We ran r2SCAN on La2Rh3IrGa4 (P-4m2, No. 115) and found that its total DOS at the Fermi energy calculated with SOC is 0.44 per eV per atom. When GaHf2Te4 (C2/m, No. 12) is calculated with r2SCAN+rVV10, the mean Bader atomic volume of gallium is 23.2 Å³, the mean Bader atomic volume of hafnium is 15.2 Å³ and the mean Bader atomic volume of tellurium is 39.6 Å³.